DFT results

Crystal	Symmetry	Theory	Result
Ba2Pt6GaGe	R-3m	DFT (r2SCAN)	electrons per atom (filled shells, Ga 4p) 2.4; band centre from the Fermi level (filled shells, Ga 4p) -3.50 eV; electrons per atom (filled shells, Ge 4s) 1.4; band centre from the Fermi level (filled shells, Ge 4s) -10.00 eV; electrons per atom (filled shells, Ge 4p) 3.1; band centre from the Fermi level (filled shells, Ge 4p) -4.18 eV
Sr2VO4	P21/c	r2SCAN+U	electrons per atom (filled shells, V 3d) 3.1; band centre from the valence band top (filled shells, V 3d) -4.40 eV; electrons per atom (filled shells, O 2p) 5.1; band centre from the valence band top (filled shells, O 2p) -4.39 eV
CaInZn2	Pmma	DFT (r2SCAN)	electrons per atom (filled shells, Zn 3d) 10; band centre from the Fermi level (filled shells, Zn 3d) -7.84 eV; electrons per atom (filled shells, In 5s) 1.5; band centre from the Fermi level (filled shells, In 5s) -5.63 eV; electrons per atom (filled shells, In 5p) 3.0; band centre from the Fermi level (filled shells, In 5p) -2.49 eV
B2CaRh2	Fddd	DFT (r2SCAN)	electrons per atom (filled shells, Rh 4d) 8.2; band centre from the Fermi level (filled shells, Rh 4d) -3.68 eV; electrons per atom (filled shells, B 2p) 2.5; band centre from the Fermi level (filled shells, B 2p) -3.84 eV
HoMo2SbO9	C2/c	DFT (r2SCAN)	electrons per atom (filled shells, Sb 5p) 1.5; band centre from the valence band top (filled shells, Sb 5p) -3.11 eV; electrons per atom (filled shells, O 2p) 4.8; band centre from the valence band top (filled shells, O 2p) -2.62 eV
β1-F6K2U	-	r2SCAN+U	electrons per atom (filled shells, F 2p) 5.6; band centre from the valence band top (filled shells, F 2p) -4.08 eV
Br2Hg2S2Sn	P2_1/c	r2SCAN+rVV10	electrons per atom (filled shells, Hg 5d) 9.9; band centre from the valence band top (filled shells, Hg 5d) -6.67 eV; electrons per atom (filled shells, Sn 5s) 1.9; band centre from the valence band top (filled shells, Sn 5s) -5.00 eV; electrons per atom (filled shells, Sn 5p) 1.5; electrons per atom (filled shells, S 3p) 4.8
Y3Co8	Im-3m	DFT (r2SCAN)	electrons per atom (filled shells, Y 4d) 2.3; band centre from the Fermi level (filled shells, Y 4d) -2.50 eV; electrons per atom (filled shells, Co 3d) 7.7; band centre from the Fermi level (filled shells, Co 3d) -2.75 eV
AgLaPdZn	R3m	DFT (r2SCAN)	electrons per atom (filled shells, La 5d) 2.3; band centre from the Fermi level (filled shells, La 5d) -2.34 eV; electrons per atom (filled shells, La 4f) 0.2; band centre from the Fermi level (filled shells, La 4f) -2.24 eV; electrons per atom (filled shells, Pd 4d) 9.4; band centre from the Fermi level (filled shells, Pd 4d) -3.22 eV
MgFe2CoC	P4/mmm	DFT (r2SCAN)	electrons per atom (filled shells, Fe 3d) 6.7; band centre from the Fermi level (filled shells, Fe 3d) -2.59 eV; electrons per atom (filled shells, Co 3d) 7.7; band centre from the Fermi level (filled shells, Co 3d) -2.59 eV; electrons per atom (filled shells, C 2p) 3.7; band centre from the Fermi level (filled shells, C 2p) -5.24 eV
BaGeN	C2/m	DFT (r2SCAN)	electrons per atom (filled shells, Ba 5p) 5.9; band centre from the Fermi level (filled shells, Ba 5p) -13.93 eV; electrons per atom (filled shells, Ge 4s) 1.5; band centre from the Fermi level (filled shells, Ge 4s) -8.44 eV; electrons per atom (filled shells, Ge 4p) 3.0; band centre from the Fermi level (filled shells, Ge 4p) -2.66 eV
Ba3Cu2In9	Immm	DFT (r2SCAN)	electrons per atom (filled shells, In 5p) 2.4; band centre from the Fermi level (filled shells, In 5p) -2.56 eV